r²SCAN gives TiWN2 (R3m) a density of 10.96 g/cm³, a cohesive energy of 6.60 eV/atom and a states at Fermi level of 0.43 per eV per atom.

r²SCAN predicts that Ru2Cu (P63/mmc) has a density of 11.16 g/cm³, a mean distance to the nearest neighbour of 2.600 Å, a lattice constant a of 2.663 Å, a lattice constant c of 12.87 Å and a mean distance from the Ru site to its 12 nearest neighbours of 2.642 Å.

GGA-PBEsol predicts that Mn2Fe3Co2 (I4mm) (remark: doubtful) has a density of 9.007 g/cm³, a mean distance to the nearest neighbour of 2.429 Å, a lattice constant a of 2.431 Å, a lattice constant c of 24.66 Å and a mean distance from the Co site to its 12 nearest neighbours of 2.445 Å.

r²SCAN+rVV10 gives HgSnSe (Cmme) a density of 8.30 g/cm³.

r²SCAN predicts that NiIr3Sb12 (R-3) has a density of 8.64 g/cm³, an energy above competing phases of 25 meV/atom, a cohesive energy of 3.85 eV/atom and a states at Fermi level of 0.27 per eV per atom.

r²SCAN+rVV10 predicts that Ti2MoTe2S4 (P63/mmc) has a density of 4.98 g/cm³, an energy above competing phases of 35 meV/atom, a cohesive energy of 4.79 eV/atom and a states at Fermi level of 0.22 per eV per atom.

r²SCAN gives CrTaO4F3 (Cc) a density of 4.35 g/cm³, an energy above competing phases of 39 meV/atom and a cohesive energy of 5.43 eV/atom.

r²SCAN predicts that Mn7Al17O32 (P-43m) has a density of 4.11 g/cm³, an energy above competing phases of 44 meV/atom, a cohesive energy of 6.05 eV/atom and a states at Fermi level of 0.13 per eV per atom.

r²SCAN+U+rVV10 gives Cu3SiO4 (I-42m) a density of 5.36 g/cm³ and an energy above competing phases of 96 meV/atom.

r²SCAN predicts that HfCrSn2 (Immm) has a density of 9.49 g/cm³, an energy above competing phases of 70 meV/atom, a cohesive energy of 4.22 eV/atom and a states at Fermi level of 0.38 per eV per atom.

r²SCAN predicts that TiNb3Sn2C2 (P3m1) has a density of 7.78 g/cm³, an energy above competing phases of 1 meV/atom, a cohesive energy of 6.26 eV/atom and a states at Fermi level of 0.44 per eV per atom.

rev-vdW-DF2 gives GaSnSe2 (P3m1) a density of 5.19 g/cm³ and a states at Fermi level of 0.031 per eV per atom.

r²SCAN gives HfTaN2 (P63/mmc) a density of 14.59 g/cm³, an energy above competing phases of 168 meV/atom and a states at Fermi level of 0.45 per eV per atom.

r²SCAN gives BaCaV4N8 (P-31m) a density of 4.20 g/cm³, an energy above competing phases of -16 meV/atom and a cohesive energy of 5.55 eV/atom.

r²SCAN predicts that YMnC2 (Pnma) has a density of 5.82 g/cm³, an energy above competing phases of 237 meV/atom, a cohesive energy of 5.77 eV/atom and a states at Fermi level of 0.26 per eV per atom.

r²SCAN predicts that Sr2Zn2(SO4)3S (P-1) (no spin) has a density of 3.64 g/cm³ and a cohesive energy of 4.59 eV/atom.

r²SCAN gives VRu3Si2 (P-3m1) a density of 8.97 g/cm³, an energy above competing phases of 12 meV/atom, a cohesive energy of 6.12 eV/atom and a states at Fermi level of 0.46 per eV per atom.

HSE gives KCaSbBr2Cl4 (C2) a density of 2.688 g/cm³, a mean distance to the nearest neighbour of 2.767 Å, a lattice constant a of 7.203 Å, a lattice constant b of 12.34 Å, a lattice constant c of 6.993 Å and a β of the conventional cell of 92.86 °.

r²SCAN+rVV10 predicts that LaNdSe3 (Pnma) has a density of 6.31 g/cm³ and an energy above competing phases of -6 meV/atom.

r²SCAN predicts that a-Ni–Ta–B (65 at.% Ni, 30 at.% Ta and 5 at.% B) (remark: a learned potential made the glass; some cells are partly ordered) has a density of 12.3 g/cm³.

a learned potential predicts that amorphous Mg48Si37Ta15 oxide has a density of 3.751 g/cm³, a number density of 78.457 atoms/nm³ and a mean coordination of the cations of 4.679.

As measured, RhSbSe (P213) has a density of 8.56 g/cm³ (pyrite type, 298 K, ordered, X-ray density). r²SCAN predicts that RhSbSe (P213) has a density of 8.36 g/cm³, an energy above competing phases of -126 meV/atom and a cohesive energy of 4.13 eV/atom.

r²SCAN+rVV10 gives Ag4TeS5 (P-1) a density of 4.93 g/cm³, an energy above competing phases of 122 meV/atom and a cohesive energy of 3.03 eV/atom.

r²SCAN+rVV10 gives amorphous Zn66Al19Sn15 oxide (remark: a learned potential made the glass) a density of 5.420 g/cm³, a Young's modulus of 116 GPa, a mean coordination of the cations of 4.60, a mean bond length of 1.975 Å and a formation energy of -1.95 eV/atom.

r²SCAN predicts that a-Fe–Ni–B (69 at.% Fe, 16 at.% Ni and 15 at.% B) (remark: a learned potential made the glass) has a density of 7.629 g/cm³, a mean coordination of 12.265, a mean bond length of 2.486 Å and a formation energy of 0.037 eV/atom.

When TiSi2 (Fddd) is measured, the density is 4.15 g/cm³ (orthorhombic, theoretical density). r²SCAN gives C54-titanium disilicide a density of 4.12 g/cm³, an energy above competing phases of 23 meV/atom, a cohesive energy of 5.20 eV/atom and a states at Fermi level of 0.35 per eV per atom.

r²SCAN+rVV10 gives RbSF5 (Pnma) a density of 3.23 g/cm³, an energy above competing phases of -37 meV/atom and a cohesive energy of 3.37 eV/atom.

r²SCAN predicts that amorphous Ti70Ni30 (remark: a learned potential made the glass) has a density of 5.649 g/cm³, a mean coordination of 12.49, a mean bond length of 2.781 Å and a formation energy of -0.151 eV/atom.

r²SCAN+rVV10 gives chalcopyrite manganese germanium diarsenide a density of 4.98 g/cm³, an energy above competing phases of 83 meV/atom and a cohesive energy of 3.59 eV/atom.

r²SCAN+rVV10 gives amorphous Ta93Pb7 oxide (remark: a learned potential made the glass) a density of 7.397 g/cm³, a Young's modulus of 84.660 GPa, a mean coordination of the cations of 5.572, a mean bond length of 1.998 Å and a formation energy of -2.960 eV/atom.

r²SCAN+rVV10 gives non-crystalline La-Al-O (cation ratio La:Al = 85:15) (remark: a learned potential made the glass) a density of 5.85 g/cm³.

r²SCAN+rVV10 predicts that amorphous Si86Sr14 oxynitride with 71% N (remark: a learned potential made the glass) has a density of 3.139 g/cm³, a Young's modulus of 157.097 GPa, a mean coordination of the cations of 4.360, a mean bond length of 1.918 Å and a formation energy of -1.633 eV/atom.